First-principles data

## copper manganese hafnium sulfide Cu₂MnHfS₄ (#121)
r²SCAN results
E_form: -0.99 eV/atom

## AgBaLiGeS₄ (#82)
HSE06 results
calculated band gap E_g: 2.55 eV

## CdGeSe (#156)
LDA results
remark: without LO-TO splitting
highest-frequency Γ mode without LO–TO splitting: 177 cm^-1

## Fe2Rh3Pd3 (Pmmm)
r²SCAN results
E_form: -0.09 eV/atom